## β-CoO$_{2}$H
r²SCAN+U results
unit cell volume (hexagonal axes, 12 atoms): 90.96 Å³

## orthorhombic TiIrPtCo intermetallic (space group Pmmm, orthorhombic)
optB88-vdW results
unit cell volume: 55.21 Å³
number of atoms in the cell: 4

## C2Si3 (space group Cm)
r2SCAN results
unit cell volume: 237.4 Å³
number of formula units Z: 4

## Ni2GeAs2TeO12 (space group P312)
HSE06 results
unit cell volume (18 atoms): 191.9 Å³

## β-InSe (space group P6$_{3}$/mmc, hexagonal)
r²SCAN+D3(BJ)-ATM results
unit cell volume (8 atoms): 238.9 Å³

## rhombohedral Y$_{2}$VAu$_{3}$ intermetallic (space group R$\bar{3}$m, rhombohedral)
PBEsol results
unit cell volume (hexagonal axes, 18 atoms): 358.2 Å³

## trigonal Ga$_{4}$Al$_{2}$N$_{5}$Sb (space group P3m1, trigonal)
HSE06 results
unit cell volume (Z = 1): 163.5 Å³

## trigonal AlB$_{7}$N$_{8}$ (space group P3m1, trigonal)
r2SCAN results
unit cell volume: 103.2 Å³
number of formula units Z: 1
volume per atom: 6.450 Å³

## trigonal GeSnS$_{3}$Se (space group P3m1, trigonal)
PBE+D3(BJ) results
unit cell volume: 129.3 Å³
number of formula units Z: 1
volume per atom: 21.55 Å³

## Li4Mg (space group C2/m)
PBEsol results
unit cell volume: 202.1 Å³
number of atoms in the cell: 10

## CrB-type ScSi (space group Cmcm, orthorhombic)
r²SCANh results
unit cell volume (Z = 4): 144.1 Å³

## orthorhombic Sc$_{3}$Ir$_{2}$Ni intermetallic (space group Cmmm, orthorhombic)
r2SCAN results
unit cell volume: 195.8 Å³
number of atoms in the cell: 12

## Ga4AlP2As3 (space group Imm2)
PBEsol results
unit cell volume (20 atoms): 433.4 Å³

## monoclinic Ti$_{5}$CN$_{4}$ (space group C2/m, monoclinic)
r2SCAN results
unit cell volume: 193.0 Å³
number of formula units Z: 2
volume per atom: 9.649 Å³

## KGaGeSe3S (space group P1)
r2SCAN results
unit cell volume: 202.3 Å³
number of formula units Z: 1

## rhombohedral Y$_{3}$As$_{2}$ (yttrium arsenide) (space group R$\bar{3}$m, rhombohedral)
r²SCAN+rVV10 results
unit cell volume (hexagonal axes, Z = 3): 415.7 Å³

## cubic Ti$_{2}$CrIr intermetallic (space group Fm$\bar{3}$m, cubic)
PBEsol results
unit cell volume: 222.3 Å³
number of formula units Z: 4

## rhombohedral Ti$_{2}$GaS (titanium gallium sulfide) (space group R3m, rhombohedral)
HSE06 results
unit cell volume (hexagonal axes, 12 atoms): 190.8 Å³
volume per atom: 15.90 Å³

## Ir4Ni5 (space group I4/mmm)
r2SCAN results
unit cell volume: 228.8 Å³
number of formula units Z: 2
volume per atom: 12.71 Å³

## TiCu2Ga (space group P63/mmc)
rev-vdW-DF2 results
unit cell volume: 111.5 Å³
number of formula units Z: 2
volume per atom: 13.93 Å³

## tetragonal LiMoAlSi (lithium molybdenum aluminum silicide) (space group I$\bar{4}$m2, tetragonal)
r2SCAN results
unit cell volume: 107.6 Å³
number of atoms in the cell: 8

## tetragonal ZrHfAg intermetallic (space group P4/nmm, tetragonal)
rev-vdW-DF2 results
unit cell volume: 122.9 Å³
number of formula units Z: 2

## tetragonal KMgSb (potassium magnesium antimonide) (space group P4/nmm, tetragonal)
RPBE results
unit cell volume (6 atoms): 205.0 Å³

## Li2SrSiO4 (space group P3121)
rigid-ion Morse (force field) results
unit cell volume (Z = 3): 279.8 Å³